Hf2IrPdSi2 in P21/m by PET-OMat-S (machine-learned potential) -> ΔE relative to the P21/c configuration -1.631 meV/atom